{"compound": "Na2TlHgF8", "space_group": "P-1", "method": "HSE", "largest absolute integrated magnetization in any Hg atomic sphere [μ_B]": 0.35, "largest absolute integrated magnetization in any F atomic sphere [μ_B]": 0.17}
{"compound": "YNi3Co4O12", "space_group": "Im-3", "method": "HSE", "largest absolute integrated magnetization in any Ni atomic sphere [μ_B]": 0.97}
{"compound": "Co2O(PO4)", "space_group": "C2/c", "method": "HSE", "largest absolute integrated magnetization in any Co atomic sphere [μ_B]": 3.03}
{"compound": "BiCrF6", "space_group": "R-3", "method": "HSE", "largest absolute integrated magnetization in any Cr atomic sphere [μ_B]": 2.44}
{"compound": "BaSr7Co2Fe6O24", "space_group": "Amm2", "method": "HSE", "largest absolute integrated magnetization in any Fe atomic sphere [μ_B]": 3.46, "largest absolute integrated magnetization in any Co atomic sphere [μ_B]": 2.94, "largest absolute integrated magnetization in any O atomic sphere [μ_B]": 0.28}
{"compound": "Rb7Fe2O8", "space_group": "P21/c", "method": "HSE", "largest absolute integrated magnetization in any Fe atomic sphere [μ_B]": 3.02, "largest absolute integrated magnetization in any O atomic sphere [μ_B]": 0.13}
{"compound": "Ce6TaO12", "space_group": "R-3", "method": "HSE", "largest absolute integrated magnetization in any Ce atomic sphere [μ_B]": 0.78}
{"compound": "C14H16CuN6S2", "space_group": "Cmc21", "method": "HSE", "largest absolute integrated magnetization in any Cu atomic sphere [μ_B]": 0.73}
{"compound": "VMo2O6", "space_group": "P42/mnm", "method": "HSE", "largest absolute integrated magnetization in any V atomic sphere [μ_B]": 1.15, "largest absolute integrated magnetization in any Mo atomic sphere [μ_B]": 1.07}
{"compound": "CoTiF6", "space_group": "C2/m", "method": "HSE", "largest absolute integrated magnetization in any Co atomic sphere [μ_B]": 2.67}
{"compound": "Rb2MnI2Br4", "space_group": "I4/mmm", "method": "HSE", "largest absolute integrated magnetization in any Mn atomic sphere [μ_B]": 3.83, "largest absolute integrated magnetization in any I atomic sphere [μ_B]": 0.18, "largest absolute integrated magnetization in any Br atomic sphere [μ_B]": 0.10}
{"compound": "LaNiTeO6", "space_group": "C2", "method": "HSE", "largest absolute integrated magnetization in any Ni atomic sphere [μ_B]": 0.89}
{"compound": "CuCo2O4", "space_group": "I41/amd", "method": "HSE", "largest absolute integrated magnetization in any Cu atomic sphere [μ_B]": 0.75}
{"compound": "LiNiPtO4", "space_group": "Imma", "method": "HSE", "largest absolute integrated magnetization in any Ni atomic sphere [μ_B]": 0.94}
{"compound": "Ba4Fe2WMoO12", "space_group": "C2", "method": "HSE", "largest absolute integrated magnetization in any Fe atomic sphere [μ_B]": 3.49}
{"compound": "C6H4Cl2CuN2S", "space_group": "P21/m", "method": "HSE", "largest absolute integrated magnetization in any Cu atomic sphere [μ_B]": 0.70}